Calculated properties

Crystal  Space group  Method  Smallest vertical energy difference, up to 5 eV, between the electron band and the next band near the conduction band edge in HSE06 [eV]
ZnSnN2 (zinc tin nitride)  No. 26  hybrid DFT (HSE06)  2.53